- trigonal Rb6Ti7Te14 (P-3): r2SCAN volume of the conventional unit cell 882.4 Å³, number of formula units Z 1
- orthorhombic LiLaGeP2 (Pmmm): PBE unit cell volume 98.23 Å³, number of atoms in the cell 5
- rhombohedral SrPtCuZn (R3m): PBEsol unit cell volume (hexagonal axes) 251.2 Å³, number of formula units Z 3
- orthorhombic Ta3NbSe10 (Pmm2): PBE volume of the conventional unit cell 372.4 Å³, number of atoms in the cell 14
- CsKNaP (P-3m1): LDA unit cell volume (8 atoms) 250.0 Å³, volume per atom 31.25 Å³
- trigonal GaIn2PAs2 (P3m1): PBEsol volume of the conventional unit cell 152.4 Å³, number of formula units Z 1
- orthorhombic BaSr3AsGe3 (Pmm2): PBEsol unit cell volume (Z = 1) 229.2 Å³, volume per atom 28.65 Å³
- orthorhombic SrIr2Ge2 (Fmmm): PET-OMAD-S (machine-learned potential) cell volume (Z = 4) 371.5 Å³
- triclinic CsIn2Te4 (P-1): r²SCAN+rVV10 unit cell volume 634.8 Å³, number of formula units Z 2, volume per atom 45.34 Å³
- orthorhombic Cd2PbZnSTe3 (Amm2): r2SCAN volume of the conventional unit cell (Z = 2) 485.9 Å³, volume per atom 30.37 Å³
- Mn3GeTe4 (I-42m): PET-OMat-S (machine-learned potential) (remark: not the ground state) unit cell volume (Z = 2) 527.2 Å³, volume per atom 32.95 Å³
- D019 Ti3Ga (P63/mmc): PET-MAD-S 1.6+D3(BJ) (machine-learned potential) unit cell volume (Z = 2) 127.2 Å³, volume per atom 15.90 Å³
- PbGeSi10 (P1): GFN1-xTB (tight binding) conventional cell volume (12 atoms) 283.0 Å³
- tetragonal Sr2Ca3Bi2O2 (P-4m2): mBEEF unit cell volume 240.3 Å³, number of atoms in the cell 9, volume per atom 26.70 Å³
- monoclinic CoAl7 (P2/m): PBEsol unit cell volume (Z = 1) 118.6 Å³
- hexagonal SrPdP (P-6m2): mBEEF volume of the unit cell 66.55 Å³, number of atoms in the cell 3
- monoclinic Y4Pt4Ga (C2/m): HSE03 conventional cell volume 391.2 Å³, number of formula units Z 2
- monoclinic Pb2Sn2S3Se (Cm): PBEsol conventional cell volume 403.5 Å³, number of formula units Z 2
- rhombohedral RbEuAs2O7 (R3m): r2SCAN volume of the conventional unit cell (hexagonal axes, 33 atoms) 645.8 Å³
- rhombohedral MgCdZnS3 (R3m): r²SCAN-L unit cell volume (hexagonal axes) 403.5 Å³, number of atoms in the cell 18
- tetragonal Rb16Hg7TiF32 (P4/mmm): r²SCAN0 volume of the conventional unit cell 1174 Å³, number of formula units Z 1
- orthorhombic Cd4SSe2Te (Amm2): PET-OMAD-S (machine-learned potential) conventional cell volume 458.9 Å³, number of formula units Z 2
- triclinic Pt4I5Br3 (P1): PBEsol unit cell volume 365.8 Å³, number of formula units Z 1
- trigonal LaY2Hf6N9 (P-31m): r2SCAN unit-cell volume (18 atoms) 230.0 Å³
- bcc tungsten: PBEsol unit cell volume (2 atoms) 31.38 Å³, volume per atom 15.69 Å³
- GeSi3C (R-3m): PET-OMat-S (machine-learned potential) unit cell volume (hexagonal axes, Z = 6) 521.7 Å³
- orthorhombic InAlS2 (Ima2): r2SCAN unit cell volume 383.4 Å³, number of atoms in the cell 16, volume per atom 23.96 Å³
- trigonal InAlN2 (P3m1): LDA cell volume 50.66 Å³, number of atoms in the cell 4
- orthorhombic K3AuSn4 (Pmmn): HSE06 unit cell volume 593.9 Å³, number of formula units Z 2
- monoclinic AlB2As3 (Cm): r2SCAN conventional cell volume (12 atoms) 199.5 Å³, volume per atom 16.62 Å³
- BaBeF4 (Pnma): r²SCAN+rVV10 conventional cell volume (Z = 4) 322.6 Å³, volume per atom 13.44 Å³
- CaGa2N2 (P63/mmc): r2SCAN cell volume V (Z = 2) 131.9 Å³, volume per atom 13.19 Å³